Na₃AgSb₄Se₇S (Cm, monoclinic)
functional: PBEsol
formation energy: -0.51 eV per atom

dihafnium silicide (I4/mcm, tetragonal)
functional: LDA+SOC
remark: doubtful: it includes the strain energy of another functional's geometry
formation energy: -0.78 eV per atom
experiment: formation enthalpy = -190 kJ/mol (298 K)

YRu3Si2 (P6/mmm)
functional: r2SCAN
formation energy: -0.70 eV per atom

CsFeHgAs (P4/nmm, tetragonal)
functional: r2SCAN
formation energy: -0.35 eV per atom

YNi₂Sn (P6₃/mmc, hexagonal)
functional: r2SCAN
formation energy: -0.51 eV per atom

KNb(BO3)2 (R-3)
functional: r2SCAN
formation energy: -2.68 eV per atom

LuB3C (Cmmm)
functional: r2SCAN
formation energy: -0.39 eV per atom

K3Au4Te8 (P4/m)
functional: r2SCAN+rVV10
formation energy: -0.41 eV per atom

vanadium dioxyfluoride (Cc, monoclinic)
functional: PBEsol
formation energy: -2.47 eV per atom

Cs2Ni3S4 (Fmmm)
functional: r2SCAN+rVV10
formation energy: -0.91 eV per atom

CdZnSSe (P3m1, trigonal)
functional: WC
formation energy: -0.61 eV per atom

CsK₂InP₂ (Ibam, orthorhombic)
functional: r2SCAN+rVV10
formation energy: -0.50 eV per atom